According to LDA, CaSr2O3 (P-3m1) has a volume of 15 Å³ per atom. At the r²SCAN+rVV10 level, Fm-3m NbN(100) on Fm-3m BaS(100), fit 2 (remark: this method failed a lab check: work of separation) shows a work of separation of 0.714 J/m². At the DD-RSH-CAM level, a Vac(Se)^0 center (site 2 of 2) in ZrSe2Br2 (C2/m) (30-atom host supercell) shows a calculated widest gap near the Fermi level of 2.646 eV and a calculated gap between filled and empty levels of 2.646 eV. According to M06-SX, InAlB8P6Sb4 (Pm) (-1% [010] uniaxial strain) has a calculated smallest direct gap of 0.803 eV.